M-type LuTaO4 in C2/c (+1% biaxial strain in the (100) plane) was studied in PET-OMat-S (machine-learned potential), where its elastic strain energy equals 2.387 meV per atom and its mean in-plane stress σ_∥ (positive = tensile) equals 3.075 GPa.
Al4Ba7Sb9 in Pmmn, no. 59 was studied in r2SCAN+rVV10, where its bulk elastic modulus equals 35 GPa.
Within r²SCAN, the neutral Fe vacancy (V_Fe) in Fe3Sc2Si in P6_3/mmc, no. 194 (at the Fe-rich extreme) is found to have a defect formation enthalpy ΔH_f of 2.5 eV.
Within derived from AMSET without the carriers' screening of phonons (r2SCAN's bands fitted to HSE06's, with spin-orbit coupling), and from the phonons' Boltzmann equation (r2SCAN+rVV10), PtS2 in P-3m1, no. 164 (temperature: 300) is found to have a peak p-type ZT at 600 K with the lattice thermal conductivity scaled from 300 K of 0.040.
Fe8Co in I4/mmm was studied in r²SCAN, where its mean Bader basin volume V_Bader of Fe equals 11.6 Å³ and its mean Bader basin volume V_Bader of Co equals 12.0 Å³.
Within r2SCAN+rVV10, UCdKTe3 in P2_1/m, no. 11 is found to have an energy above hull (E_hull) of 39 meV per atom, an atomisation energy per atom of 3.59 eV atom⁻¹, a density ρ of 5.87 g/cm^3 and an energy of formation including the spin-orbit interaction of -0.938 eV atom⁻¹.
Cu2BeSiTe4 in I-42m, no. 121 was studied in MACE-MPA-0 (machine-learned potential), where its lowest optical-branch frequency at the BZ center (negative for an imaginary mode) equals 67.66 cm-1.
CuIrSr2C in P4/mmm, no. 123 was studied in r²SCAN, where its density of states within about 0.2 eV of the Fermi energy equals 0.344 states/eV per atom, its isotropically averaged Drude plasma energy equals 4.245 eV, its free-carrier plasma energy in the ab plane equals 2.113 eV, its intraband plasma frequency ω_p (E ∥ c) equals 6.719 eV, its bulk resistivity × MFP, directional mean equals 19.75 10⁻¹⁶ Ω m² and its ρλ figure of merit for basal-plane transport equals 68.42 10⁻¹⁶ Ω m².
Within N12, CsRb2KH4 in P4/mmm is found to have a lowest optical-branch frequency at the BZ center (negative for an imaginary mode) of 34.41 cm-1.
Within r²SCAN, GaAu2Mg3 in P4/mmm, no. 123 is found to have a N(E_F) with SOC of 0.26 per eV per atom.
tetragonal Na3SbS4 in P-42_1c, no. 114 was studied in r2SCAN shifted to the HSE06 gap, where its refractive index perpendicular to the c axis at 589 nm equals 2.25 and its real part of the refractive index for E ∥ c at 589 nm equals 2.22.
Within r²SCAN, Zn3AuPdNiZr3 in P-6, no. 174 is found to have a N(E_F) with SOC of 0.67 per eV per atom.
Zn on the Mg site (Zn_Mg) in rock-salt MgSe in Fm-3m, no. 225 (at the chemical potential limit most favorable to the defect) was studied in r2SCAN with HSE06 band edges, where its formation energy at the VBM for charge state +1 equals 0.70 eV, its formation energy at the VBM for charge state 0 equals 0.77 eV, its formation energy at the VBM for charge state -1 equals 3.69 eV and its formation energy at the VBM for charge state -2 equals 7.00 eV.
Within r2SCAN with HSE06 band edges, Li on the Be site (Li_Be) in orthorhombic BeSiN2 in Pna2_1, no. 33 (remark: further charges may be stable) is found to have a number of unpaired electrons (q = 0) of 1 and a number of unpaired electrons (q = -1) of 0.00.
Within r²SCAN, RuLaCa2C4 in C2/m, no. 12 is found to have a modulus of elasticity in shear of 24.5 GPa, an E of 66.6 GPa, a Poisson's ratio (μ) of 0.36, a density ρ of 4.53 g/cm^3, a bulk modulus B of 75.6 GPa and a universal anisotropy factor A_U of 10.
Within HSE06, Ga6Mn5 in Immm, no. 71 (remark: doubtful: it relaxed to a cell whose proportions differ from the given one's by over 8%) is found to have a theoretical band-gap energy of 0.0 eV.
Rh2Ca2AsP in Pmc2_1, no. 26 was studied in r²SCAN, where its ratio of absorption cross-section to particle volume for a small sphere suspended in water at wavelengths of 400 to 700 nm equals 16 μm²/μm³ and its ratio of absorption cross-section to particle volume for a small sphere suspended in water at wavelengths of 700 to 1350 nm equals 5.2 μm²/μm³.
Within r²SCAN, Ru-99 Mossbauer data on Ru3Ta2Sc in P4/mmm, no. 123 is found to have an average Mössbauer isomer shift (IS) referenced to ruthenium metal of -0.05 mm/s.
Al8Ir2RhTi in P4/mmm, no. 123 was studied in PBEsol+SOC, where its density of states within about 0.4 eV of the Fermi energy equals 0.497 states/eV per atom.
Within HSE06, olivine Cd2GeO4 is found to have a theoretical direct band gap of 2.84 eV and a theoretical electronic band gap E_g with SOC included of 2.83 eV. In experiments on Cd2GeO4 (Pnma), the band gap is 3.15 eV (indirect).
Within r2SCAN with HSE06 band edges, Cd on the S site (Cd_S) in Cd2MgS3 in Imm2, no. 44 (2b (0 0.5 0.27), allowed μ_i giving the lowest defect E_form) is found to have a defect formation energy with E_F halfway between the VBM and CBM of 2.06 eV.
Within LDA, AgTlVF6 in F-43m is found to have a density of states within about 0.2 eV of the Fermi energy of 0.908 states/eV per atom, a near-E_F spin polarization of 100 % and a maximum atom-resolved spin moment of 1.020 Bohr magnetons.
Cr2TiSiC4 in P3m1, no. 156 was studied in HSE06, where its lowest optical-branch frequency at the BZ center (negative for an imaginary mode) equals 130.3 cm-1.
Within r²SCAN, TlGeRuO6 in P312, no. 149 is found to have a NN Ge–O separation of 1.89 angstrom, a NN Ru–O separation of 1.94 angstrom and a NN Tl–O separation of 2.28 angstrom.